[r2SCAN] Ga2PtMg2 (C2/m): N(EF) with SOC = 0.33 per eV per atom